Computed values

Crystal & Symmetry & Theory & Result \\
\hline
CuTiO2(TeO3) & P21/c & r2SCAN+rVV10 & unit cell volume 398.4 Å³; number of formula units Z 4 \\
Ca2ScVO6 & I4/m & CHGNet 0.3.0+D3(BJ) (machine-learned potential) & unit cell volume 231.4 Å³; number of atoms in the cell 20 \\